Calculated properties

CsPdThCl7 [Pm], start: HSE06; derived from G₀W₀@HSE06; widening of HSE06's gap by G0W0 1.42 eV
RbLiO [No. 62]; r2SCAN; hole mass in the heaviest direction 23.11 mₑ; holes' distance to the next band at their edge 0.03 eV; electrons' least distance to the next band, among the states near their edge 1.47 eV; holes' least distance to the next band, among the states near their edge 0.00 eV
SrCa2Pd [No. 63]; PBEsol; density 3.53 g/cm³; states at Fermi level 0.46 per eV per atom
Bi2Te3 [No. 12]; r²SCAN+rVV10; density 7.68 g/cm³; energy above competing phases 66 meV/atom; cohesive energy 2.72 eV/atom; vs measured: Bi2Te3 (R-3m): cohesive energy 2.34 eV per atom (heats of formation); Bi2Te3 (hexagonal, R-3m): density 7.74 g/cm³ (298 K)
K2AcClF4 [P4/mmm]; r²SCAN+rVV10; volume 20 Å³/atom
CsAgCd2Te3 [No. 131]; HSE06; calculated band gap 0.9 eV
HfZrS4 [No. 12], sheet, 3-layer stack; PBE+D3(BJ); cleavage energy 0.4 J/m2
C15 ZrMo2 [Fd-3m], +1.2% biaxial strain in the (001) plane; PBEsol; resistivity times mean free path, ρλ (along c) 11.81 10⁻¹⁶ Ω m²; energy relative to the unstrained cell 3.929 meV/atom; mean in-plane stress, positive in tension 2.828 GPa
ScMg3Cu4 [Im-3m]; r2SCAN; bulk modulus 80 GPa
CaB6 [No. 221]; PBE; longitudinal speed of sound in a polycrystal 10.38 km/s; transverse speed of sound in a polycrystal 5.900 km/s; elastic Debye temperature 900.6 K; vs measured: Debye temperature 1085 K
NaMn2SbS [P4mm]; r2SCAN; largest atomic moment 3.86 μB; size of the spin polarisation at Fermi level 0.0 %; lead of parallel spins over the best other order -345.9 meV per magnetic atom
BeNF7 [No. 36]; HSE06; calculated band gap 5.3 eV
TaNbSi [P3m1]; r2SCAN; bulk modulus 165 GPa
SmThN2Br [No. 156]; r²SCAN, for its lowest face; surface energy 0.49 J/m²
AgAlGe [No. 40], wavelength: 633, thickness: 10; PBEsol; least plasma energy over polarisations 6.03 eV; ratio of the second-greatest to the greatest of the three principal plasma energies 0.96; reflectance at 633 nm 82 %; plasmonic quality −ε1/ε2 at 633 nm 1.14; lightness L* 93; redness a* 0.00
NaCl-type CaS; WC; hole mass (harmonic mean over directions) 0.473 m_e